Calculated properties

r²SCAN run on BaCaLa₂Ir (P4/mmm, #123) finished: Re εr at 633 nm wavelength = -0.96, imaginary relative permittivity (2nk) at 633 nm = 16
r2SCAN+rVV10 run on Pt4Au5 (I4/mmm), (211) surface finished: work function φ = 5.33 eV
r2SCAN with HSE06 band edges run on ordered Mg₀.₅Zn₀.₅O (P3m1, #156), lithium-on-zinc substitution, growth conditions giving the lowest defect formation energy (remark: further charges may be stable) finished: defect formation energy ΔHD,q (q = +1, EF = EV) = 2.27 eV, defect formation energy ΔHD,q (q = 0, EF = EV) = 1.54 eV, defect formation energy ΔHD,q (q = -1, EF = EV) = 2.55 eV
r2SCAN+rVV10 run on K₃AuSe₁₃ (P2/c, #13) finished: electron band mass = 0.64 m₀
r2SCAN+rVV10 run on ordered Hg₀.₇₅Cd₀.₂₅Se (I4̄2m, #121) finished: B/G = 4.00, P-wave velocity VP = 3.03 km/s, shear-wave speed cs = 1.31 km/s, mean sound velocity vm = 1.48 km/s, Debye temperature (ΘD) = 144 K, minimum lattice thermal conductivity = 0.33 W m⁻¹ K⁻¹
r2SCAN+rVV10 run on Rb₂TlAlCl₆ (P2₁/c, #14) finished: E_hull = 33 meV/atom, atomisation energy per atom = 3.49 eV/atom, density = 3.52 g/cm³, E_form (SOC) = -1.911 eV/atom
r2SCAN+rVV10 run on Mg₂HgTe₃ (Imm2, #44) finished: density = 5.17 g/cm³, energy relative to competing phases = 12 meV/atom, atomisation energy per atom = 2.71 eV/atom
AM05+U run on Sr₃PbO₄ (Pm3̄m, #221) finished: calculated minimum direct band gap = 1.569 eV
r²SCAN run on Pd₈In₂S (P4/mmm, #123) finished: electric field gradient Vzz at In = -0.73 ×10²¹ V/m², asymmetry parameter of the electric field gradient at In = 0.00, magnitude of the In quadrupole coupling constant = 13.6 MHz, highest nuclear quadrupole resonance frequency of indium = 2.26 MHz, electric field gradient Vzz at S = 0.10 ×10²¹ V/m², asymmetry parameter of the electric field gradient at S = 0.00
r²SCAN run on Zr₂Ru₅SnSi₂ (P4/mbm, #127) finished: g(EF) = 0.22 per eV per atom
HSE06 run on CaPdNiP₂ (I4̄m2, #119) finished: elastic tensor component C33 = 236.7 GPa, elastic tensor component C44 = 68.43 GPa, Poisson's ratio from the Hill-averaged bulk and shear moduli = 0.293, longitudinal wave speed cL in a polycrystal = 6.015 km/s, vt (polycrystal) = 3.255 km/s, Debye temperature derived from elastic moduli = 434.9 K
r²SCAN run on CuAuAl (I4mm, #107) finished: total DOS at the Fermi energy calculated with SOC = 0.25 per eV per atom